Calculated properties

Sn<sub>4</sub>ZnRu in I4/mcm was studied in r2SCAN, where its unit cell volume equals 502.3 Å³, its number of atoms in the cell equals 24 and its volume per atom equals 20.93 Å³.

ZrHfCa<sub>2</sub>As<sub>4</sub> in P2/m was studied in vdW-DF2, where its unit-cell volume equals 196.4 Å³, its number of formula units Z equals 1 and its volume per atom equals 24.55 Å³.

Within PBEsol, T′-PdLa<sub>2</sub>O<sub>4</sub> in I4/mmm is found to have a cell volume of 202.0 Å³, a number of atoms in the cell of 14 and a volume per atom of 14.43 Å³.

Within PET-OMat-S (machine-learned potential), NiTa<sub>2</sub>Si<sub>2</sub> in P4/mbm is found to have a unit cell volume of 143.8 Å³ and a number of atoms in the cell of 10.

InTi<sub>2</sub>O in P-3m1 was studied in r2SCAN, where its unit cell volume equals 117.4 Å³ and its number of formula units Z equals 2.

CdAuY<sub>4</sub> in P4/mmm was studied in SCAN+rVV10, where its volume of the conventional unit cell (6 atoms) equals 164.3 Å³.

Al<sub>4</sub>P<sub>2</sub>AsSb in Cm was studied in PET-MAD-S 1.6 (machine-learned potential), where its volume of the conventional unit cell equals 371.2 Å³, its number of formula units Z equals 2 and its volume per atom equals 23.20 Å³.

Within r2SCAN, CeMgCoIn4 in P4/mmm is found to have a cell volume (7 atoms) of 160.3 Å³.

InAl2NP2 in I-4m2 was studied in MS2, where its unit-cell volume (Z = 2) equals 212.8 Å³.

Within r2SCAN, InMo6O6 in P-31m is found to have a unit cell volume of 191.8 Å³ and a number of atoms in the cell of 13.

V<sub>2</sub>P in I4/mcm was studied in r2SCAN, where its unit-cell volume equals 149.1 Å³ and its number of atoms in the cell equals 12.

B-Nb2O5 in C2/c was studied in LAK, where its conventional cell volume equals 353.0 Å³, its number of atoms in the cell equals 28 and its volume per atom equals 12.61 Å³.

ZrTiC<sub>2</sub> in P4/mmm was studied in PET-MAD-S 1.6 (machine-learned potential), where its unit-cell volume equals 47.21 Å³ and its number of formula units Z equals 1.

Within r2SCAN, NbAsP in P2/c is found to have a unit cell volume of 410.9 Å³ and a number of formula units Z of 8.

CoLa in R-3m was studied in HSEsol, where its unit cell volume (hexagonal axes, Z = 6) equals 287.9 Å³ and its volume per atom equals 23.99 Å³.

Within AM05, Co<sub>2</sub>CaGe<sub>2</sub> in I4/mmm is found to have a conventional cell volume (Z = 2) of 156.4 Å³.

Within PET-OMat-S (machine-learned potential), Zn<sub>2</sub>Ag<sub>4</sub>Ge in Cmmm is found to have a cell volume (14 atoms) of 250.9 Å³.

Within PBEsol, TaTi<sub>2</sub>Si<sub>5</sub>Ge in P1 is found to have a unit cell volume (Z = 1) of 128.1 Å³.

Within PBEsol, ReNiSr<sub>2</sub>O<sub>6</sub> in I4/m (remark: doubtful) is found to have a conventional cell volume (20 atoms) of 240.6 Å³.

Li<sub>4</sub>Si<sub>3</sub>O<sub>8</sub> in P-4 was studied in r2SCAN, where its unit-cell volume equals 152.4 Å³ and its number of atoms in the cell equals 15.

Within r²SCAN+rVV10, rock-salt ThAs is found to have a unit cell volume (Z = 4) of 215.2 Å³ and a volume per atom of 26.90 Å³.

Within PET-MAD-S 1.6 (machine-learned potential), Sn<sub>2</sub>AlAu in P-3m1 is found to have a unit cell volume of 92.23 Å³ and a number of formula units Z of 1.

Within PET-MAD-S 1.6 (machine-learned potential), InAl3As3N in Pm is found to have a unit cell volume of 162.3 Å³ and a number of formula units Z of 1.

Within HSE06, La<sub>3</sub>AsP in C2/m is found to have a unit cell volume of 658.3 Å³ and a number of atoms in the cell of 20.

Within r2SCAN, Ni<sub>4</sub>YGe<sub>2</sub> in P4<sub>2</sub>/mnm is found to have a cell volume V of 194.9 Å³ and a number of atoms in the cell of 14.

Within r2SCAN, Cd<sub>2</sub>OTe in I-42d is found to have a unit cell volume of 383.7 Å³ and a number of atoms in the cell of 16.

Ga<sub>3</sub>InN<sub>2</sub>As<sub>2</sub> in Amm2 was studied in PET-OMat-S (machine-learned potential), where its cell volume equals 293.9 Å³, its number of formula units Z equals 2 and its volume per atom equals 18.37 Å³.

Within r²SCAN+D3(BJ), Ti<sub>5</sub>S<sub>6</sub>Te<sub>4</sub> in P3m1 is found to have a cell volume V of 335.6 Å³, a number of formula units Z of 1 and a volume per atom of 22.37 Å³.

IrThSi<sub>3</sub> in I4mm was studied in r2SCAN, where its unit-cell volume equals 177.1 Å³, its number of formula units Z equals 2 and its volume per atom equals 17.71 Å³.

Within PBEsol, ZrN in P63/mmc is found to have a conventional cell volume (4 atoms) of 47.20 Å³.

PbZrBa<sub>2</sub>O<sub>6</sub> in Fm-3m was studied in r2SCAN, where its unit-cell volume (40 atoms) equals 611.7 Å³.

α-Ti<sub>4</sub>Bi<sub>2</sub>O<sub>11</sub> was studied in r²SCAN+rVV10, where its unit cell volume equals 825.5 Å³ and its number of atoms in the cell equals 68.